r²SCAN run on MnNi5 in No. 65 finished: ε′(633 nm) = -7.9, imaginary part of the dielectric constant at a wavelength of 633 nm = 26
r²SCAN on a learned potential's paths run on epsilon-CW2, tungsten diffusion via vacancies, path: the easiest finished: migration barrier = 2.75 eV
HSE run on F8Na3U in No. 139 finished: maximum absolute site-projected moment within U spheres = 0.87 Bohr magnetons
r²SCAN run on (001) Ni2Si2Zr surface in No. 139, terminated by Si over 2 Ni finished: E_vac − E_F = 4.48 eV